Simulation summary

Cs2RbLiS2 (P21/m) by r2SCAN meta-GGA -> magnetic moment per formula unit 0.00 μB
monoclinic Pb2CoPuO8 (P2/m) by r2SCAN meta-GGA -> magnetic moment per formula unit 0.00 μB
monoclinic MgVI4 (P2/m) by rev-vdW-DF2 (remark: another spin order may be lower) -> magnetic moment per formula unit 3.0 μB
GaO (Pnma) by r²SCAN+rVV10 -> magnetic moment per formula unit 0.00 μB
T2-phase Ta5GeB2 by r2SCAN meta-GGA -> magnetic moment per formula unit 0.00 μB
orthorhombic Zn2Pt2SnO8 (Pnnm) by HSEsol -> magnetic moment per formula unit 0.00 μB
cubic YCuSn (F-43m) by r2SCAN meta-GGA -> magnetic moment per formula unit 0.00 μB
rhombohedral CaPb(BO3)2 (R-3) by r²SCAN+rVV10 -> magnetic moment per formula unit 0.00 μB